Calculated properties

compound	symmetry	functional	remark	result
Pd2B	Pnnm	MACE-MPA-0 (machine-learned potential)	-	volume of the unit cell (Z = 2) 78.62 Å³
DyNi2P2	I4/mmm	MS0	-	volume of the unit cell 138.3 Å³; number of formula units Z 2
CaAgAuGeS2Se2	C2	DFT (r2SCAN)	-	cell volume 398.5 Å³; number of formula units Z 2
Zr3C2Sb	P6_3/mmc	DFT (r2SCAN)	-	cell volume V 195.8 Å³; number of atoms in the cell 12
FeVO4·H2O	P-1	r²SCAN+U	-	volume of the unit cell 191.2 Å³; number of atoms in the cell 18
TaSbS5	P2/m	DFT (PBEsol)	-	unit cell volume 322.7 Å³; number of atoms in the cell 14
Fe	I4/mmm	DFT-LDA	doubtful: it relaxed to a cell whose proportions differ from the given one's by over 8%	unit cell volume (2 atoms) 19.24 Å³
Ag2HgSiSe2S2	P1	r²SCANh	-	unit cell volume 190.6 Å³; number of atoms in the cell 8